| crystal | symmetry | case | method | remark | calculated band gap [eV] | experimental value |
|---|---|---|---|---|---|---|
| Cu₈In₇SbSe₈S₈ | C2 | - | r²SCANh | - | 0.8 | - |
| C₈H₇ClO | P2₁2₁2₁ | - | DFT-HSE06 | - | 4.1 | - |
| K₂EuIrO₆ | Fm3̄m | - | DFT-r2SCAN | - | 0.0 | - |
| Sn₂Hg₂SeTe₃ | R3m | - | rVV10 | - | 0.0 | - |
| Cd₄Zn₄S₅Se₃ | P3m1 | same cell size and shape as Mg₄Zn₄S₅Se₃ | r²SCANh | - | 1.8 | - |
| Si₂SSe₃ | Cm | - | GW (G₀W₀@r²SCAN) | - | 3.7 | - |
| C14H15NO4 | C2/c | - | DFT-HSE06 | - | 4.4 | - |
| La₂Ni₂Te | P6̄m2 | - | r²SCAN+rVV10 | - | 0.0 | - |
| CuSi₂P₃ | Imm2 | - | DFT-HSE06 | - | 0.3 | - |
| Tl₂PtI₄Br₂ | C2/m | - | DFT-HSE06 | - | 1.2 | - |
| (100)-oriented Zr₂MoGe₂ surface | P4/mbm | film thickness 13.6 Å | HISS+SOC | - | 0.0 | - |
| NbRuMo4 | Cmmm | - | DFT-HSE06 | - | 0.0 | - |
| CrHf₃S₆ | R3̄ | - | DFT-HSE06 | - | 0.0 | - |
| AgGeSiP3 | P1 | - | DFT-HSE06 | doubtful | 0.4 | - |
| Cs₂Cu₃TiF₁₂ | P2₁/c | - | r²SCAN+U | - | 3.2 | - |
| wurtzite gallium mononitride | - | - | an optimally tuned hybrid with spin-orbit coupling | - | 3.5 | band gap 3.4 eV (hexagonal) |